{"compound": "CoNbO₃", "space_group": "R3̄", "method": "DFT-PBEsol", "remark": "not the ground state", "volume [Å³/atom]": 10.6}